First-principles data

Q: What does r2SCAN meta-GGA give for the (100) surface of BaPt4Si4 [I4/m] (12.7 Å film)?
A: The E_vac − EF is 4.18 eV.

Q: What does r2SCAN meta-GGA give for a (100) slab of HfNi2Si2 [P4/nmm] (5.5 Å film)?
A: The E_vac − EF is 4.64 eV.

Q: What does r2SCAN meta-GGA give for a (001) slab of SmRu2Ge2 [I4/mmm] (terminated by Sm over Ge)?
A: The E_vac − EF is 2.26 eV.

Q: What does DFT (PBEsol) give for a (101) slab of Rh2Pt [I4/mmm] (10.5 Å film)?
A: The E_vac − EF is 4.96 eV.

Q: What does r²SCAN+rVV10 give for a (010) slab of Nd2SiS [Cmcm]?
A: The E_vac − EF is 2.96 eV.

Q: What does r2SCAN meta-GGA give for the (11-22) surface of LaWB4 [P6/mmm]?
A: The E_vac − EF is 2.49 eV.

Q: What does r2SCAN meta-GGA give for the (110) surface of Fe4CoGa [P4/mmm]?
A: The E_vac − EF is 4.81 eV.

Task: estimate the r2SCAN meta-GGA result for a (0001) slab of Ti2WO6 [P-31m] (terminated by half a plane of W over 3 O).
Answer: E_vac − EF 4.75 eV